Calculated properties

Within r²SCAN, the (111) surface plane of cubic CePt4In (F-43m) (terminated by Ce over Pt) is found to have a work function Φ of 3.49 eV.

Within r²SCAN, the (001) surface plane of tetragonal La12MgIn3 (P4/mmm) (terminated by 2 La over LaMg) is found to have a work function Φ of 2.87 eV.

The (110) surface of W7Mo (Im-3m) (ending in 4 W over W3Mo) was studied in r²SCAN, where its work function Φ equals 4.87 eV.

Within r²SCAN, the (110) surface of delta′-LiAl3 (Pm-3m) (ending in LiAl over 2 Al) is found to have a work function Φ of 3.78 eV.

Within r²SCAN, the (110) surface plane of tetragonal ScTiAu4 (P4/mmm) is found to have a work function Φ of 4.44 eV.

The (211) surface plane of orthorhombic VNiPt2 (Pmmn) (spin-unpolarized) was studied in r²SCAN, where its work function Φ equals 5.11 eV.

Within r²SCAN, the (312) surface of Ta6IrAu (Pm-3) is found to have a work function Φ of 4.05 eV.

The (100) surface plane of tetragonal Rh2Pt (I4/mmm) (6.8 Å thick film) was studied in mBEEF, where its work function Φ equals 4.84 eV.

The (201) surface plane of cubic Mo6ZnSi (Pm-3) was studied in r²SCAN, where its work function Φ equals 4.53 eV.

Cl_O in a sheet of nickel(IV) oxide (NiO2) (1 out of 24) was studied in r²SCAN (remark: doubtful), where its work function Φ equals 7.06 eV.

Within vdW-DF2, an isolated sheet of SnGeTe2 (bilayer, parallel stacking, Sn above subsurface Te) (remark: doubtful) is found to have a work function Φ of 4.92 eV.

The (101) surface plane of orthorhombic CuSnIrS4 (Imma) (terminated by Cu over 2 S) was studied in r²SCAN, where its work function Φ equals 6.00 eV.

The (01-18) surface plane of rhombohedral In3Te2 (R-3m) was studied in r²SCAN, where its work function Φ equals 4.35 eV.

Within GGA-PBEsol, the (110) surface plane of tetragonal ScNi2Zn (P4/mmm) (6.6 Å thick film) is found to have a work function Φ of 4.19 eV.

Within GGA-PBEsol, a (10-10) film of Ba2LaAg6 (about 7 Å thick ({11-20} on the underlying hexagonal axes), with Au for the outermost Ag) is found to have a work function Φ of 2.93 eV.

The (111) surface plane of cubic SmPt4In (F-43m) (terminated by 3 Pt over Sm) was studied in r²SCAN, where its work function Φ equals 5.24 eV.

The (11-1) surface plane of triclinic Cu2ZnSnSeS3 (P1) (terminated by S over CuZn) was studied in r²SCAN, where its work function Φ equals 5.64 eV.

Within r²SCAN, the (010) surface plane of monoclinic Rh4NiZn (C2/m) (11.8 Å thick film) is found to have a work function Φ of 4.25 eV.

The (001) surface of Zr8C2N3 (C2/m) was studied in r²SCAN, where its work function Φ equals 3.74 eV.

Within r²SCAN, the (101) surface of AuSi (Imma) is found to have a work function Φ of 4.68 eV.

Al_Sn in a sheet of NbSn2S6 (1 out of 8) was studied in LDA, where its work function Φ equals 6.37 eV.

The (110) surface plane of orthorhombic BiRh2O6 (Pnnm) was studied in r²SCAN, where its work function Φ equals 6.30 eV.

The (110) surface plane of tetragonal Hf3Mn2Ir (P4/mmm) (8.9 Å thick film) was studied in r²SCAN, where its work function Φ equals 4.35 eV.

Within HSE, the (100) surface of Pd5Au4Ag2 (P-1) (9.5 Å film) is found to have a work function Φ of 4.99 eV.